crystal	symmetry	method	result
Mg6Sr2Si3	P-62m	DFT-r2SCAN	interband ε2 (0.5 eV) 32; interband ε2 (0.75 eV) 17; interband ε2 (1 eV) 6.7; interband ε2 (1.25 eV) 12; interband ε2 (1.5 eV) 20; interband ε2 (2 eV) 17
Pd3IrLa2Si4	P-4m2	DFT-r2SCAN	interband ε2 (3 eV) 8.9; interband ε2 (5 eV) 7.8
Bi3Pd12Zr	P4/mmm	DFT-r2SCAN	interband ε2 (3 eV) 14; interband ε2 (5 eV) 7.6
LuNi4Au	F-43m	DFT-r2SCAN	interband ε2 (0.5 eV) 71; interband ε2 (0.75 eV) 54; interband ε2 (1 eV) 58; interband ε2 (1.25 eV) 41; interband ε2 (1.5 eV) 38; interband ε2 (2 eV) 23
AuNi2MnN	P4/mmm	DFT-r2SCAN	interband ε2 (3 eV) 12; interband ε2 (5 eV) 8.6
Sn6Ir4Ba	I-42m	DFT-r2SCAN	interband ε2 (0.5 eV) 15; interband ε2 (0.75 eV) 7.2; interband ε2 (1 eV) 8.2; interband ε2 (1.25 eV) 8.0; interband ε2 (1.5 eV) 7.5; interband ε2 (2 eV) 16
Ga8IrY2	P4/mmm	DFT-r2SCAN	interband ε2 (3 eV) 16; interband ε2 (5 eV) 8.2
Pd3Mg5	I4/mcm	DFT-r2SCAN	interband ε2 (3 eV) 8.5; interband ε2 (5 eV) 3.1
Ga2CuPtCa	P4/nmm	DFT-r2SCAN	interband ε2 (3 eV) 5.1; interband ε2 (5 eV) 6.4
Sc2TeSe	R-3m	DFT-r2SCAN	interband ε2 (3 eV) 4.3; interband ε2 (5 eV) 7.8
Sc6GeSe5	C2/m	DFT-r2SCAN	interband ε2 (0.5 eV) 38; interband ε2 (0.75 eV) 9.0; interband ε2 (1 eV) 3.9; interband ε2 (1.25 eV) 2.6; interband ε2 (1.5 eV) 2.4; interband ε2 (2 eV) 3.7
GaNi3La2	P63/mmc	DFT-r2SCAN	interband ε2 (3 eV) 13; interband ε2 (5 eV) 4.7
ZrLa3P5	P63/mcm	DFT-r2SCAN	interband ε2 (3 eV) 13; interband ε2 (5 eV) 11
MoTaB2	Amm2	DFT-r2SCAN	interband ε2 (3 eV) 15; interband ε2 (5 eV) 16
Sc3NiAl5	P-62m	DFT-r2SCAN	interband ε2 (0.5 eV) 45; interband ε2 (0.75 eV) 34; interband ε2 (1 eV) 28; interband ε2 (1.25 eV) 31; interband ε2 (1.5 eV) 28; interband ε2 (2 eV) 22
La4Au2N	I4/mmm	DFT-r2SCAN	interband ε2 (3 eV) 5.9; interband ε2 (5 eV) 8.2
Au2PdBa4	C2/m	DFT-r2SCAN	interband ε2 (0.5 eV) 39; interband ε2 (0.75 eV) 26; interband ε2 (1 eV) 18; interband ε2 (1.25 eV) 18; interband ε2 (1.5 eV) 15; interband ε2 (2 eV) 8.0
Pd8Si2Bi	C2/m	DFT-r2SCAN	interband ε2 (3 eV) 11; interband ε2 (5 eV) 6.0
Zn2TiMg	Fm-3m	DFT-r2SCAN	interband ε2 (0.5 eV) 79; interband ε2 (0.75 eV) 50; interband ε2 (1 eV) 25; interband ε2 (1.25 eV) 19; interband ε2 (1.5 eV) 18; interband ε2 (2 eV) 17
AlNi4Si2	P21/m	DFT-r2SCAN	interband ε2 (3 eV) 10; interband ε2 (5 eV) 10
Sn6NiY2	Cmmm	DFT-r2SCAN	interband ε2 (0.5 eV) 53; interband ε2 (0.75 eV) 48; interband ε2 (1 eV) 34; interband ε2 (1.25 eV) 30; interband ε2 (1.5 eV) 31; interband ε2 (2 eV) 23
Mg2Pt3Zn4	C2/m	DFT-r2SCAN	interband ε2 (3 eV) 12; interband ε2 (5 eV) 6.7
La3Sb2Se	Immm	r²SCAN+rVV10	interband ε2 (0.5 eV) 2.9; interband ε2 (0.75 eV) 0.70; interband ε2 (1 eV) 0.33; interband ε2 (1.25 eV) 0.34; interband ε2 (1.5 eV) 2.8; interband ε2 (2 eV) 7.1
YLaTe2	R3m	r²SCAN+rVV10	interband ε2 (0.5 eV) 41; interband ε2 (0.75 eV) 57; interband ε2 (1 eV) 34; interband ε2 (1.25 eV) 17; interband ε2 (1.5 eV) 6.9; interband ε2 (2 eV) 3.9